Simulation summary

[mBEEF] PdNi6 [R-3m] (remark: another spin order may be lower): magnetic moment = 4.85 μB/formula unit
[r2SCAN meta-GGA] Se5S [C2]: net magnetic moment = 0.00 μB per formula unit
[r2SCAN meta-GGA] Na2Sc3Cl8 [Cm]: net moment per formula unit = 0.00 μB
[r2SCAN+rVV10] NaSn2P2 [P-3m1]: total spin moment = 0.00 μB/formula unit